First-principles data

Compound	Symmetry	Functional	Result
SrPb2WO6	P21/c	DFT (PBE)	unit cell volume 313.0 Å³; number of atoms in the cell 20
TiCo7	Fm-3m	DFT (PBEsol)	unit-cell volume 345.3 Å³; number of formula units Z 4; volume per atom 10.79 Å³
beta-FeSi2	-	r2SCAN meta-GGA	conventional cell volume 585.6 Å³; number of formula units Z 16
Ir3Zn5	Cmmm	r2SCAN meta-GGA	unit cell volume (Z = 2) 218.6 Å³; volume per atom 13.66 Å³
PdCo3Si4	R3	r2SCAN meta-GGA	unit-cell volume (hexagonal axes) 273.2 Å³; number of formula units Z 3
B-type Sc2O3	C2/m	r2SCAN meta-GGA	volume of the unit cell 332.1 Å³; number of atoms in the cell 30
VTaTiC3	P3m1	PET-OMat-S (machine-learned potential)	unit cell volume 61.01 Å³; number of atoms in the cell 6
Mo3Pt2NiSi3	P3m1	PET-OMat-S (machine-learned potential)	unit cell volume 148.3 Å³; number of formula units Z 1; volume per atom 16.48 Å³
LaFe2Si2	I4/mmm	DFT (PBE)	conventional cell volume (10 atoms) 163.1 Å³
KCN	Pmmn	SCAN	conventional cell volume (6 atoms) 132.9 Å³; volume per atom 22.15 Å³
CuTa12Mo11O48	C2	PBE0	volume of the unit cell 1693 Å³; number of formula units Z 2; volume per atom 11.76 Å³
Cs2ZnSn3Se8	P212121	r2SCAN+D4	volume of the conventional unit cell (Z = 4) 1856 Å³